Simulation summary

CuNa₂H₃ in Cmce, orthorhombic, sodium-site vacancy, Wyckoff position 8f (0, 0.05, 0.15), chemical potentials set by the host's decomposition products
functional: r2SCAN with HSE06 band edges
remark: further charges may be stable
formation energy (EF = Eg/2): 0.56 eV

klebelsbergite (Sb₄O₁₀SH₂), nitrogen atom occupying an oxygen lattice site, Wyckoff position 4a at (0.12, 0.49, 0.59), chemical potentials set by the host's decomposition phases
functional: r2SCAN with HSE06 band edges
remark: further charges may be stable
formation energy (EF = Eg/2): 2.35 eV

ZnCuAgSiTe₄ in I4̄, tetragonal, phosphorus atom occupying a silicon lattice site, in the growth limit that most favours this defect
functional: r2SCAN+rVV10 with HSE06 band edges
formation energy (EF = Eg/2): 1.44 eV

GaZnON in Pca2₁, orthorhombic, nitrogen antisite on the oxygen site, in equilibrium with the competing phases the host would decompose into
functional: r2SCAN with HSE06 band edges
formation energy (EF = Eg/2): 1.77 eV

ZrInCuSe₃ in Cmcm, orthorhombic, hydrogen at an interstitial site, in the growth limit that most favours this defect
functional: r2SCAN with HSE06 band edges
formation energy (EF = Eg/2): 1.65 eV

WMo2Se2S4 in P3m1, Se vacancy, site 1a at 0 0 0.59, in the growth that favours it most
functional: r2SCAN+rVV10 with HSE06 band edges
formation energy (EF = Eg/2): 1.55 eV

kotoite-type magnesium orthoborate, oxygen interstitial, in the growth limit that most favours this defect
functional: r2SCAN with HSE06 band edges
formation energy (EF = Eg/2): 2.98 eV

Al₂Ca₃As₄ in C2/c, monoclinic, aluminum antisite on the arsenic site, 8f position, fractional coordinates 0.11, 0.33, 0.48, synthesis conditions most favouring the defect
functional: r2SCAN with HSE06 band edges
formation energy (EF = Eg/2): 2.13 eV